Calculated properties

- calcium indium oxide (Fd-3m), biaxially strained by -1.2% in the (001) plane: DFT (r2SCAN) E_strain 1.469 meV per atom, average of the two in-plane principal stresses (tension taken as positive) -1.393 GPa
- tetragonal YNbO4 (I41/a), +2.4% biaxial strain in the (001) plane, other dimensions held: PET-OMAD-S (machine-learned potential) E_strain 15.27 meV per atom, average of the two in-plane principal stresses (tension taken as positive) 7.901 GPa
- Ni₃Si₄ (C2/m), biaxially strained by -1.2% in the (010) plane: DFT (r2SCAN) E_strain 3.685 meV per atom, average of the two in-plane principal stresses (tension taken as positive) -3.974 GPa
- stannite-type copper zinc tin selenide, +2% (110) biaxial strain, out-of-plane dimension fixed: DFT-PBEsol E_strain 8.207 meV per atom, average of the two in-plane principal stresses (tension taken as positive) 2.779 GPa
- AlNb₂C (R-3m), +3% (0001) biaxial strain, out-of-plane dimension fixed: PET-MAD-S 1.6 (machine-learned potential) E_strain 28.63 meV per atom, average of the two in-plane principal stresses (tension taken as positive) 9.761 GPa
- Al₄As₃Sb (Pmm2), biaxially strained by -0.5% in the (001) plane: MS1 E_strain 0.447 meV per atom, average of the two in-plane principal stresses (tension taken as positive) -0.565 GPa
- CaSrI₄ (P2/m), biaxially strained by +1% in the (100) plane: rVV10 E_strain 0.770 meV per atom, average of the two in-plane principal stresses (tension taken as positive) 0.287 GPa
- alpha-YDS, uniaxial strain ε = +1% along [001]: DFT (r2SCAN) E_strain 0.579 meV per atom, σ_uniaxial (tensile > 0) 1.532 GPa